crystal; symmetry; functional; conventional cell volume (Z = 1) [Å³]
Rh3Ni3V2; Pmmm; r2SCAN meta-GGA; 98.32